Compound & Space group & Functional & Share of Rashba's pattern in the conduction edge's spins in r2SCAN [%] & Share of the conduction edge's spins on one axis in r2SCAN [%] & Overall share of the conduction edge's spins on one axis in r2SCAN [%] & Valley splitting of the valence edge in r2SCAN [meV] \\
\hline
Al1 Cd1 S1 Sb1 & R3m & r²SCAN with spin-orbit coupling & 100 & 50 & 50 & 0.000 \\